{"compound": "DyOsB4", "space_group": "Pbam, no. 55", "method": "r2SCAN", "conventional cell volume [Å³]": 244.1, "number of formula units Z": 4}